formula & space group & theory & result \\
\hline
Cu3ZnInSnO6 & C2 & HSEsol & volume of the conventional unit cell (24 atoms) 300.2 Å³ \\
monoclinic Ge$_{13}$Si$_{3}$ & Cm, monoclinic & GFN1-xTB (tight binding) & volume of the conventional unit cell 763.6 Å³; number of formula units Z 2 \\
rock-salt lutetium bismuthide & Fm$\bar{3}$m, cubic & r2SCAN & volume of the conventional unit cell (8 atoms) 239.0 Å³ \\
cubic Co$_{3}$NiBe$_{4}$ & Im$\bar{3}$m, cubic & r2SCAN & volume of the conventional unit cell (Z = 2) 136.2 Å³; volume per atom 8.510 Å³ \\
In2Ti2O7 & Pnma & r2SCAN & volume of the conventional unit cell (Z = 4) 492.4 Å³; volume per atom 11.19 Å³ \\
triclinic Na$_{4}$WO$_{5}$ & P$\bar{1}$, triclinic & HSE06 & volume of the conventional unit cell (20 atoms) 240.8 Å³ \\
SiO2 & P6422 & r2SCAN+rVV10 & volume of the conventional unit cell (9 atoms) 122.4 Å³ \\
In & Pm-3m & MACE-MPA-0 (machine-learned potential) & volume of the conventional unit cell (1 atom) 29.33 Å³ \\